DFT results

Crystal & Theory & Remark & Result \\
\hline
film of tetragonal actinium oxychloride (001) on tetragonal AgLaOS(001) & r2SCAN+rVV10 & - & interface separation energy 0.550 J m-2; shortest distance across the interface 2.84 Å; interface dipole Δ -0.279 eV \\
film of cubic zirconium nitride (100) on orthorhombic AlGaN$_2$(010) [wurtzite (10-10)] & r2SCAN+rVV10 & this method failed a lab check: work of separation & interface separation energy 1.85 J m-2 \\
film of hexagonal InGaO$_3$(11$\bar{2}$0) on hexagonal indium nitride (11$\bar{2}$0) & r2SCAN+rVV10 & - & interface separation energy 2.73 J m-2; shortest distance across the interface 1.92 Å; interface dipole Δ -0.104 eV \\
film of zircon-type hafnium silicate (110) on monoclinic gallium oxide (100) & r2SCAN+rVV10 & - & interface separation energy 0.669 J m-2; shortest distance across the interface 2.01 Å; interface dipole Δ -0.140 eV \\
P21/m ZrS3(001) on Fd-3m La2Zr2O7(110) & r2SCAN+rVV10 & - & interface separation energy 0.301 J m-2; shortest distance across the interface 3.07 Å; interface dipole Δ -0.0939 eV \\
P63/mmc Ta3AlC2(0001) on Pm-3m YMg(111) & r2SCAN+rVV10 & - & interface separation energy 3.20 J m-2; shortest distance across the interface 2.92 Å; contact potential difference (CPD) 1.43 eV \\
platinum(001)–rhombohedral perovskite-structured lanthanum aluminate (11$\bar{2}$0) interface & r2SCAN+rVV10 & this method failed a lab check: a work of adhesion's change between two substrates & work of interfacial separation per unit area 1.44 J m-2; effective work of adhesion min(W$_{sep}$, 2γ_metal) 1.44 J m-2; wetting angle θ 115 ° \\
Fm-3m Au(110) on R-3c GaF3(10-14) & r2SCAN+rVV10 & this method failed a lab check: work of separation & interface separation energy 0.62 J m-2 \\